{"formula": "monoclinic Y6Ga2S", "sg": "P21/c, No. 14", "xc": "DFT-r2SCAN", "electric field gradient Vzz at Ga [×10²¹ V/m²]": -5.26, "Ga quadrupolar asymmetry parameter ηQ": 0.67, "magnitude of CQ(Ga) [MHz]": 21.7, "frequency of the uppermost Ga NQR line [MHz]": 11.7, "electric field gradient Vzz at S [×10²¹ V/m²]": -1.67, "S quadrupolar asymmetry parameter ηQ": 0.67}
{"formula": "orthorhombic ordered K0.75Na0.25H", "sg": "Cmmm, No. 65", "xc": "DFT-r2SCAN", "electric field gradient Vzz at Na [×10²¹ V/m²]": 0.27, "Na quadrupolar asymmetry parameter ηQ": 0.29, "magnitude of CQ(Na) [MHz]": 0.673, "frequency of the uppermost Na NQR line [MHz]": 0.341}
{"formula": "cubic CaIrP", "sg": "P213, No. 198", "xc": "DFT-r2SCAN", "electric field gradient Vzz at Ca [×10²¹ V/m²]": 0.33, "Ca quadrupolar asymmetry parameter ηQ": 0.00, "magnitude of CQ(Ca) [MHz]": 0.323, "frequency of the uppermost Ca NQR line [MHz]": 0.069, "electric field gradient Vzz at P [×10²¹ V/m²]": 2.80, "P quadrupolar asymmetry parameter ηQ": 0.00}
{"formula": "triclinic Mn5W(PO4)6", "sg": "P1, No. 1", "xc": "r2SCAN+U", "electric field gradient Vzz at W [×10²¹ V/m²]": -10.8, "W quadrupolar asymmetry parameter ηQ": 0.66}
{"formula": "monoclinic K3Gd(PO4)2", "sg": "P21/m, No. 11", "xc": "DFT-r2SCAN", "electric field gradient Vzz at Gd [×10²¹ V/m²]": -14.2, "Gd quadrupolar asymmetry parameter ηQ": 0.04, "magnitude of CQ(Gd) [MHz]": 437, "frequency of the uppermost Gd NQR line [MHz]": 218}
{"formula": "orthorhombic CaScPt", "sg": "Pnma, No. 62", "xc": "DFT-r2SCAN", "electric field gradient Vzz at Ca [×10²¹ V/m²]": 0.90, "Ca quadrupolar asymmetry parameter ηQ": 0.58, "magnitude of CQ(Ca) [MHz]": 0.891, "frequency of the uppermost Ca NQR line [MHz]": 0.184, "electric field gradient Vzz at Sc [×10²¹ V/m²]": 1.02, "Sc quadrupolar asymmetry parameter ηQ": 0.18}
{"formula": "Y16Mg3Rh4Al", "sg": "R3m", "xc": "DFT-r2SCAN", "electric field gradient Vzz at Mg [×10²¹ V/m²]": -0.20, "Mg quadrupolar asymmetry parameter ηQ": 0.85, "magnitude of CQ(Mg) [MHz]": 0.962, "frequency of the uppermost Mg NQR line [MHz]": 0.261, "electric field gradient Vzz at Al [×10²¹ V/m²]": 0.21, "Al quadrupolar asymmetry parameter ηQ": 0.00}
{"formula": "orthorhombic Sc2RhPdGa4", "sg": "Amm2, No. 38", "xc": "DFT-r2SCAN", "electric field gradient Vzz at Rh [×10²¹ V/m²]": 3.98, "Rh quadrupolar asymmetry parameter ηQ": 0.56, "electric field gradient Vzz at Pd [×10²¹ V/m²]": 5.15, "Pd quadrupolar asymmetry parameter ηQ": 0.30, "magnitude of CQ(Pd) [MHz]": 82.2, "frequency of the uppermost Pd NQR line [MHz]": 24.2}
{"formula": "Ba3AlP3", "sg": "Pnma", "xc": "r2SCAN+rVV10", "electric field gradient Vzz at Al [×10²¹ V/m²]": -1.79, "Al quadrupolar asymmetry parameter ηQ": 0.26, "magnitude of CQ(Al) [MHz]": 6.34, "frequency of the uppermost Al NQR line [MHz]": 1.88}
{"formula": "orthorhombic Tl2YNpO8", "sg": "Cmmm, No. 65", "xc": "DFT-r2SCAN", "electric field gradient Vzz at Tl [×10²¹ V/m²]": 33.7, "Tl quadrupolar asymmetry parameter ηQ": 0.40, "electric field gradient Vzz at Y [×10²¹ V/m²]": 13.8, "Y quadrupolar asymmetry parameter ηQ": 0.74}
{"formula": "monoclinic CsUNbO6", "sg": "P21/c, No. 14", "xc": "DFT-r2SCAN", "electric field gradient Vzz at Nb [×10²¹ V/m²]": 5.69, "Nb quadrupolar asymmetry parameter ηQ": 0.41, "magnitude of CQ(Nb) [MHz]": 44.0, "frequency of the uppermost Nb NQR line [MHz]": 7.23}
{"formula": "monoclinic PbGa2Br8", "sg": "C2/m, No. 12", "xc": "r2SCAN+rVV10", "electric field gradient Vzz at Pb [×10²¹ V/m²]": -8.09, "Pb quadrupolar asymmetry parameter ηQ": 0.79, "electric field gradient Vzz at Ga [×10²¹ V/m²]": -3.67, "Ga quadrupolar asymmetry parameter ηQ": 0.25, "magnitude of CQ(Ga) [MHz]": 15.2, "frequency of the uppermost Ga NQR line [MHz]": 7.67}
{"formula": "PtCu2Zn4", "sg": "I4/mmm", "xc": "DFT-r2SCAN", "electric field gradient Vzz at Cu [×10²¹ V/m²]": -5.41, "Cu quadrupolar asymmetry parameter ηQ": 0.67, "magnitude of CQ(Cu) [MHz]": 28.8, "frequency of the uppermost Cu NQR line [MHz]": 15.4, "electric field gradient Vzz at Zn [×10²¹ V/m²]": -7.89, "Zn quadrupolar asymmetry parameter ηQ": 0.97}
{"formula": "ZnSnF6", "sg": "R-3", "xc": "DFT-r2SCAN", "electric field gradient Vzz at F [×10²¹ V/m²]": 13.8, "F quadrupolar asymmetry parameter ηQ": 0.21}
{"formula": "monoclinic C4H8ClN3O", "sg": "P21/c, No. 14", "xc": "r2SCAN+rVV10", "electric field gradient Vzz at O [×10²¹ V/m²]": -15.2, "O quadrupolar asymmetry parameter ηQ": 0.04, "magnitude of CQ(O) [MHz]": 9.41, "frequency of the uppermost O NQR line [MHz]": 2.82, "electric field gradient Vzz at Cl [×10²¹ V/m²]": -2.77, "Cl quadrupolar asymmetry parameter ηQ": 0.96}
{"formula": "orthorhombic Na2SrCl4", "sg": "Cmcm, No. 63", "xc": "r2SCAN+rVV10", "electric field gradient Vzz at Na [×10²¹ V/m²]": -0.33, "Na quadrupolar asymmetry parameter ηQ": 0.67, "magnitude of CQ(Na) [MHz]": 0.836, "frequency of the uppermost Na NQR line [MHz]": 0.448, "electric field gradient Vzz at Sr [×10²¹ V/m²]": 4.30, "Sr quadrupolar asymmetry parameter ηQ": 0.99}